First-principles data

* O1 S1 Sb2 Te1 in C2/m: rVV10 volume of the unit cell 517.2 Å³, number of atoms in the cell 20
* ordered InTe0.5S2.5 in P1: r²SCAN cell volume V (8 atoms) 231.7 Å³
* Cs13 Ge16 Li1 Mg1 in P21/c: r²SCAN volume of the unit cell (62 atoms) 2538 Å³, volume per atom 40.94 Å³
* monoclinic Cu2SnS3: HISS conventional cell volume (Z = 4) 482.6 Å³